DFT results

| Compound | Space group | System | Theory | Remark | Theoretical band gap [eV] |
|---|---|---|---|---|---|
| ordered Hf0.5Ti0.5Se2 | C2/c | - | r2SCAN+rVV10 | doubtful: the gap is so narrow that the bands may be crossed or inverted | 0.13 |
| bobjonesite (VO(SO4)·3H2O) | - | - | r2SCAN+U+rVV10 | - | 2.84 |
| Rb2BeSiTe2Se2 | Fdd2 | - | HSE06 | - | 2.49 |
| B5C2N5 | P2/c | - | HSE06 | - | 1.99 |
| B2 zirconium cobalt | - | - | r2SCAN | - | 0.00 |
| NiSeCl | Pmmn | - | HSE06 | - | 0.00 |
| BaTeI | Immm | (010)-oriented surface, thickness t = 9.7 Å | HSE12 | - | 2.27 |
| Ge3SbTe6 | P21/m | - | HSE06 | - | 0.00 |
| Nb3TeS5 | P31m | - | rev-vdW-DF2 | - | 0.00 |
| Fe7Co24As | Pm-3m | - | r2SCAN | - | 0.00 |
| V4AlSn | Cmmm | - | r2SCAN | - | 0.00 |
| PbMoF6 | P312 | +3% uniaxial strain parallel to [0001] | sX-LDA | - | 2.14 |